DFT results

| formula | symmetry | case | functional | remark | result | expt. |
|---|---|---|---|---|---|---|
| GaNb4Se4S4 | #216 | - | r2SCAN | - | Curie temperature T_C 3.4 K; MFA critical temperature T_c 23 K; Curie–Weiss θ 23 K | - |
| Sb8Se9S3 | P-1 | - | r2SCAN+rVV10 | - | energy above the convex hull 3 meV/atom; cohesive energy per atom 3.09 eV per atom; ρ 5.44 g/cm³; formation enthalpy with spin-orbit coupling -0.285 eV per atom | - |
| V8Rh | I4/mmm | +2.4% uniaxial strain along [001], other dimensions held | PBEsol | without LO-TO splitting | ω_max(Γ) 319 cm^-1 | - |
| SnGeO4 | #119 | - | r2SCAN | - | volume 12.0 Å^3/atom | - |
| cadmium diphosphide (CdP2) | #33 | positive charge carriers (holes) | r2SCAN + spin-orbit coupling | - | peak τ-scaled power factor σS²/τ at 300 K under the constraint abs(S) ≥ 100 μV K⁻¹ 15 ×10¹⁰ W/(m K² s) | - |
| iron trigallide (FeGa3) | #136 | - | r2SCAN+rVV10 | - | elongation of the equilibrium crystal shape 1; flatness of the Wulff polyhedron 1.04; weighted surface energy of the Wulff shape 1.71 J/m2; energy of formation of a 5 nm nanocrystal 0.099 eV per atom; particle sphericity from the Wulff construction 0.94 | - |
| V3Mo5 | P4/mmm | -1% biaxial strain in the (001) plane | SevenNet-0 (machine-learned potential) | - | lowest q = 0 optical phonon frequency ν_opt (minus sign if imaginary) 46.90 cm^-1 | - |
| monoclinic Cu2SiS3 | Cc | - | r2SCAN | - | electron effective mass m* 0.27 m_0 | - |
| Ba-Ag-Au-In compound Ba3Ag2Au2In2 | #8 | - | TM | - | calculated E_gap 0.00 eV | - |
| thallium zinc cobalt fluoride Tl2ZnCoF6 | #225 | - | r2SCAN+U | - | electric field gradient V_zz at Tl 0.023 ×10²¹ V/m²; electric field gradient asymmetry η at the thallium nucleus 0.31; electric field gradient V_zz at Zn -0.134 ×10²¹ V/m²; electric field gradient asymmetry η at the zinc nucleus 0.07; magnitude of C_Q(Zn) 0.394 MHz; maximum zinc nuclear quadrupole resonance (NQR) frequency 0.118 MHz | - |
| Ru-Rh compound Ru2Rh | #164 | (10-11) facet, film thickness 9.2 Å | PBEsol | - | surface energy γ 3.20 J/m2 | - |
| Ag-Cu-Al compound Ag6Cu5Al | #38 | neutral Ag-site vacancy (V_Ag) (next to 8 Ag, 2 Al and 2 Cu), 36 atoms per supercell | HSE06 | - | electronic DOS in a window of about ±0.4 eV centered on the Fermi energy 0.254 states/eV per atom | - |
| a-Al0.66Si0.24Ta0.1O1.72 | - | - | HSE06 | a learned potential made the glass | calculated gap with tail states 5.315 eV | - |
| Ti3Co3Si2Ge | #174 | - | MGGAC | - | electronic DOS in a window of about ±0.2 eV centered on the Fermi energy 0.643 states/eV per atom | - |
| thallium lead iodide (TlPbI3) | #63 | (010) facet, terminated by a half-occupied layer of Tl over 2 I | r2SCAN+rVV10 | - | displacement of surface thallium atoms away from the middle of the slab -0.59 angstrom | - |
| zirconium rhodium nitride Zr6Rh2N | #12 | - | r2SCAN | - | ε_2^inter(0.5 eV) 68; ε_2^inter(0.75 eV) 51; ε_2^inter(1 eV) 41; ε_2^inter(1.25 eV) 31; ε_2^inter(1.5 eV) 28; ε_2^inter(2 eV) 22 | - |
| Ca-Pd-Au compound CaPd2Au10 | #69 | - | r2SCAN | - | Pd 4d orbital occupancy per atom 9.4; mean energy of the filled palladium 4d states measured from the Fermi level -2.46 eV; Au 5d orbital occupancy per atom 9.8; mean energy of the filled gold 5d states measured from the Fermi level -4.11 eV | - |
| V-Nb-Co compound V2NbCo3 | #123 | - | HSEsol | doubtful: it relaxed to a cell whose proportions differ from the given one's by over 8% | calculated E_gap 0.00 eV | - |
| Ba2ZnSi2O7 | C2/c | - | r2SCAN | - | ρ 4.72 g/cm³; signed distance to the hull of all other phases (positive above) -18 meV/atom; cohesive energy per atom 5.90 eV per atom | Ba2ZnSi2O7 (C2/c): density 4.75 g/cm³ (Eu-doped) |
| lithium nitrate (LiNO3) | #167 | - | r2SCAN | - | per-axis rms displacement of Li atoms from equilibrium at 0 K 0.094 angstrom; per-axis rms displacement of N atoms from equilibrium at 0 K 0.053 angstrom; per-axis rms displacement of O atoms from equilibrium at 0 K 0.065 angstrom | - |
| m-hafnium oxide | - | Ca dopant on a Hf site complexed with interstitial Li (Ca_Hf–Li_i) | PBE0 | the host may rearrange around Ca_Hf–Li_i(+1) | (+1/-1) thermodynamic transition level above the valence band edge 1.29 eV | - |
| Pmmn Ag3Sn(001)/P4/nmm barium hydride chloride (001) stack | - | - | r2SCAN+rVV10 | this method failed a lab check: work of separation | W_sep 0.33 J/m2 | - |
| magnesium platinum oxide MgPtO3 | #148 | (11-20) facet | r2SCAN | - | surface semi-local DFT ionization potential (IP) 7.06 eV; surface electron affinity at the semilocal level 4.55 eV | - |
| iron (Fe) | #225 | pressure: 5 GPa | r2SCAN | doubtful | electronic DOS in a window of about ±0.2 eV centered on the Fermi energy 1.558 states/eV per atom; Fermi velocity averaged over the Fermi surface 3.859 10⁵ m/s; arithmetic mean of the Voigt and Reuss shear moduli 194.0 GPa; isotropic Young's modulus in the Voigt–Reuss–Hill (VRH) scheme 488.5 GPa; stiffness matrix element C11 485.2 GPa; stiffness matrix element C12 264.3 GPa | Fe (Im-3m) at ambient pressure: shear modulus 81.4 GPa (293 K), Young's modulus 210 GPa (welded) |